An Al antisite on the Cu site in delafossite AlCuO2 in R-3m was studied in HSE06, where its (1-/2-) double acceptor level above the valence band equals 3.43 eV and its (1-/2-) double acceptor level below the conduction band equals 0.05 eV.
Within HSE06, a S-for-F substitution in monoclinic SrCF in C2/m is found to have a (3+/1+) transition level above the valence band of 0.69 eV, a (3+/1+) transition level below the conduction band of 4.33 eV, a (1+/1-) transition level above the valence band of 2.90 eV and a (1+/1-) transition level below the conduction band of 2.12 eV.
A Si-for-Sb substitution in trigonal BiBaSbO6 in P-31c was studied in r2SCAN with HSE06 band edges (remark: further charges may be stable), where its (0/1-) acceptor level above the valence band equals 1.93 eV and its (0/1-) acceptor level below the conduction band equals 1.43 eV.
Within r2SCAN with HSE06 band edges, Si on Al's site in InAlN2 in I-42d is found to have a (1+/0) donor level above the valence band of 2.51 eV and a (1+/0) donor level below the conduction band of 0.03 eV.
Within r2SCAN, an Y-for-Hf substitution next to a Sn-for-Hf substitution in monoclinic HfO2 is found to have a (0/1-) acceptor level above the valence band of 0.04 eV and a (1-/3-) transition level above the valence band of 4.03 eV.
Within DD-RSH-CAM, a vacancy on the As sublattice in monoclinic SrZn2As2O8 in P21/c (Wyckoff position 4e at (0.45, 0.7, 0.06)) is found to have a (3-/5-) transition level above the valence band of 7.02 eV and a (3-/5-) transition level below the conduction band of 0.68 eV.
An Al-for-B substitution in orthorhombic MgCaB14 in Imma (Wyckoff position 16j (0.16, 0.06, 0.84)) was studied in DD-RSH-CAM, where its (1+/0) donor level above the valence band equals 0.38 eV and its (1+/0) donor level below the conduction band equals 1.43 eV.
Within r2SCAN with HSE06 band edges, a Tm-for-Ba substitution in NASICON-type BaZr4P6O24 (remark: 4f levels left out) is found to have a (1+/0) donor level above the valence band of 5.38 eV, a (1+/0) donor level below the conduction band of 1.05 eV, a (0/1-) acceptor level above the valence band of 5.91 eV and a (0/1-) acceptor level below the conduction band of 0.52 eV.
Within HSE06, a B-for-Si substitution next to a B-for-Si substitution in beta-Si3N4 (remark: the host may rearrange around B_Si–B_Si(0)) is found to have a (0/1-) acceptor level above the valence band of 1.61 eV and a (0/1-) acceptor level below the conduction band of 4.17 eV.
Within HSE06, Al on Zn's site in ZnAlPSe in R3m (remark: further charges may be stable) is found to have a (1+/1-) transition level above the valence band of 2.86 eV and a (1+/1-) transition level below the conduction band of 0.06 eV.
Within r2SCAN with HSE06 band edges, a N antisite on the O site in orthorhombic Sr2PO3N in Pnma (Wyckoff position 8d at (0.23, 0.53, 0.33)) is found to have a (1+/0) donor level above the valence band of 0.61 eV, a (1+/0) donor level below the conduction band of 4.64 eV, a (0/1-) acceptor level above the valence band of 1.50 eV and a (0/1-) acceptor level below the conduction band of 3.75 eV.
Within HSE06, a N-for-O substitution in glassy La18.18Si18.18O63.64 (at.%) (arithmetic mean over sites) (remark: this method failed its lab check; a learned potential made the glass) is found to have a (1+/0) donor level above the valence band of 1.86 eV, a (1+/0) donor level below the conduction band of 3.98 eV, a (0/1-) acceptor level above the valence band of 2.11 eV, a (0/1-) acceptor level below the conduction band of 3.72 eV, a (1+/1-) transition level above the valence band of 1.99 eV and a (1+/1-) transition level below the conduction band of 3.85 eV.
Within HSE06, a F-for-Se substitution in tetragonal Ga2GeSe in I-42d (remark: further charges may be stable) is found to have a (1+/1-) transition level above the valence band of 0.67 eV and a (1+/1-) transition level below the conduction band of 0.53 eV.
Within r2SCAN+rVV10 with HSE06 band edges, a vacancy on the S sublattice in trigonal MoSeS in P-3m1 is found to have a (0/1-) acceptor level above the valence band of 0.94 eV and a (0/1-) acceptor level below the conduction band of 0.36 eV.
F vacancy in K3(CO3)F in R-3c was studied in HSE06, where its (1+/0) donor level above the valence band equals 3.83 eV, its (1+/0) donor level below the conduction band equals 2.04 eV, its (0/1-) acceptor level above the valence band equals 5.81 eV and its (0/1-) acceptor level below the conduction band equals 0.06 eV.
Within DD-RSH-CAM, a vacancy on the Ba sublattice in triclinic SnAg2BaSeS3 in P1 is found to have a (0/1-) acceptor level above the valence band of 0.04 eV, a (0/1-) acceptor level below the conduction band of 1.65 eV, a (1-/2-) double acceptor level above the valence band of 0.17 eV and a (1-/2-) double acceptor level below the conduction band of 1.52 eV.
A N-for-O substitution in orthorhombic CoMgBO4 in Pnma (4c site (0.42, 0.25, 0.25)) was studied in HSE06, where its (0/1-) acceptor level above the valence band equals 2.43 eV and its (0/1-) acceptor level below the conduction band equals 1.97 eV.
A Zn antisite on the In site in orthorhombic AlInZnO4 in Cmcm was studied in r2SCAN with HSE06 band edges (remark: further charges may be stable), where its (0/1-) acceptor level above the valence band equals 1.15 eV and its (0/1-) acceptor level below the conduction band equals 2.18 eV.
Within r2SCAN with HSE06 band edges, S on O's site in rock-salt CaO in Fm-3m is found to have a (1+/0) donor level above the valence band of 0.53 eV and a (1+/0) donor level below the conduction band of 4.79 eV.
Within r2SCAN with HSE06 band edges, an Al-for-Mg substitution in orthorhombic GaMg2SbN4 in Pmn21 is found to have a (1+/0) donor level above the valence band of 2.61 eV and a (1+/0) donor level below the conduction band of 0.03 eV.
A Mn-for-Nb substitution in orthorhombic NbK3Se4 in Pnma was studied in HSE06, where its (0/1-) acceptor level above the valence band equals 1.18 eV, its (0/1-) acceptor level below the conduction band equals 1.48 eV, its (1-/2-) double acceptor level above the valence band equals 1.92 eV and its (1-/2-) double acceptor level below the conduction band equals 0.74 eV.
Within r2SCAN with HSE06 band edges, Ba vacancy in BaGe2O5 in Cmce is found to have a (1-/2-) double acceptor level above the valence band of 1.47 eV and a (1-/2-) double acceptor level below the conduction band of 2.44 eV.
A Cd antisite on the Zn site in orthorhombic ZnCd2S3 in Imm2 was studied in DD-RSH-CAM (remark: further charges may be stable), where its (2+/0) transition level above the valence band equals 0.07 eV and its (2+/0) transition level below the conduction band equals 2.89 eV.
Within r2SCAN, a W-for-Ga substitution in glassy Ga40O60 (at.%) (arithmetic mean over sites) (remark: the same calculation in HSE06 failed its lab check; a learned potential made the glass) is found to have a (3+/2+) triple donor level above the valence band of 1.99 eV, a (2+/1+) double donor level above the valence band of 2.57 eV, a (1+/0) donor level above the valence band of 2.93 eV, a (0/1-) acceptor level above the valence band of 3.46 eV and a (2+/0) transition level above the valence band of 2.73 eV.